DFT results

We ran r²SCAN+rVV10 with HSE06 band edges on As on Se's site in Cu2MoSe4 (P-42m) and found that its unpaired electrons (charge +1) is 0.00, its unpaired electrons (charge 0) is 1 and its unpaired electrons (charge -1) is 0.00. We ran r2SCAN on Na2Li2B2O5 (No. 63) (remark: without LO-TO splitting) and found that its top optical phonon is 1384 cm-1. We ran r²SCAN+rVV10 with HSE06 band edges on P vacancy in In4As3P (P-43m) (in the growth that favours it most) (remark: further charges may be stable) and found that its formation energy with Fermi level in mid gap is 1.83 eV. When P on S's site in InS (Pnnm) (in the growth that favours it most) is calculated with r²SCAN with HSE06 band edges (remark: further charges may be stable), the formation energy with Fermi level at valence band top (charge +2) is 0.73 eV, the formation energy with Fermi level at valence band top (charge +1) is 0.71 eV and the formation energy with Fermi level at valence band top (charge -1) is 2.25 eV. When CaNi4Zn9 (No. 140) is calculated with r2SCAN, the net moment is 0.00 μB/atom. When InNb6Te3Se5 (No. 174) is calculated with PBEsol+DMFT at 600 K with a fixed double counting, the magnetic ions' share of the states at the poorer edge of the gap by DMFT, taken as 0 if there is no gap or a wide band sets it is 0.00 %. When Mg3Fe9O15N (No. 160) is calculated with r2SCAN, the energy of formation is -1.82 eV/atom. When Nb(110) on an Al2O3(01−12) (corundum type) substrate is calculated with r²SCAN+rVV10 with HSE06 band edges, the electron barrier is 3.57 eV. When a disordered solid solution of La2Sn0.2Zr1.8O7 (No. 227) is calculated with HSE06, the calculated band gap is 5.67 eV. When an Y atom occupying a Hf lattice site in tetragonal strontium hafnium oxide (1 in 6) is calculated with HSE06 (remark: doubtful: the cell's symmetry or starting geometry may have kept it from a lower structure), the calculated widest gap near the Fermi level is 4.809 eV, the calculated gap between filled and empty levels is 0.000 eV and the largest spin moment on one atom is 0.242 μB. When undoped SrHfO3 (cubic perovskite, Pm-3m) is measured, the band gap is 6.1 eV. We ran r2SCAN on Ti2NbIn (No. 123) and found that its bulk modulus is 107 GPa. We ran r²SCAN+rVV10 on TlAg2ReBr8 (No. 10) and found that its largest spin moment within a sphere is 1.70 μB. We ran r²SCAN+rVV10 on K3InI4 (No. 65) and found that its volume is 42.7 Å³/atom. We ran r²SCAN+rVV10 on C8H12CoN2O4S (No. 26) and found that its mean Bader charge (N) is -1.15 e, its mean Bader charge (H) is 0.17 e, its mean Bader charge (Co) is 1.38 e, its mean Bader charge (C) is 0.05 e, its mean Bader charge (O) is -1.41 e and its mean Bader charge (S) is 4.05 e. We ran r²SCAN+rVV10 on GeAsSe (No. 52) and found that its bulk modulus is 28 GPa. We ran r²SCAN+rVV10 on USnTe4 (No. 36) and found that its nearest neighbours (Sn–Te) is 2.95 Å, its nearest neighbours (Te–Te) is 2.95 Å and its nearest neighbours (U–Te) is 3.13 Å. When BaNd2PtO5 (No. 127) (at 600 K) is calculated with r2SCAN, the lattice thermal conductivity (a) is 1.6 W/(m K), the lattice thermal conductivity (b) is 1.6 W/(m K) and the lattice thermal conductivity (c) is 2.0 W/(m K). When RbBi(SeO4)2 (No. 147) is calculated with r2SCAN, the bulk over shear modulus is 1.45, the longitudinal sound speed is 2.58 km/s, the transverse sound speed is 1.55 km/s, the mean sound speed is 1.71 km/s, the Debye temperature is 195 K and the minimum lattice thermal conductivity is 0.46 W/(m K). When Pb3Te2At2 (No. 12) is calculated with HSE06, the calculated band gap is 1.50 eV. We ran r2SCAN on Hf4MoC3N2 (No. 166) and found that its nearest neighbours (Hf–C) is 2.23 Å, its nearest neighbours (Mo–C) is 2.24 Å and its nearest neighbours (Hf–N) is 2.31 Å. When the (Se_Sn + Sn_Se) defect complex in CdI2-type stannic selenide (charge: 0) is calculated with r²SCAN+rVV10, the energy to exchange two nearby atoms is 2.82 eV. When LuSbBr6 (No. 5) is calculated with PBEsol+D3(BJ), the volume is 29.5 Å³/atom. When Au2AgZn4 (R-3m) is calculated with rev-vdW-DF2, the calculated band gap is 0.00 eV. When lutetium scandium oxide (No. 194) is calculated with r2SCAN, the electron mass (in the ab plane) is 0.59 m_e.